Simulation summary

r²SCAN with HSE06 band edges gives an oxygen dopant on an arsenic site in chalcopyrite zinc silicon arsenide (at the allowed chemical potentials that minimize its formation energy) a formation energy with Fermi level in mid gap of 2.52 eV.
r²SCAN+rVV10 gives KBiS2 (10-14) on a cubic CdSe (110) substrate a work of separation of 0.448 J/m², a shortest distance across of 2.58 Å and an interface dipole of -1.13 eV.
r²SCAN predicts that LaAgHg5 intermetallic [P4/mmm, No. 123] has a density of 11.57 g/cm³, an energy above competing phases of 20 meV/atom and a states at Fermi level of 0.72 per eV per atom.
GW (G0W0 from HSE06) predicts that Cu2GeS2Te [Imm2] has a calculated band gap of 0.94 eV.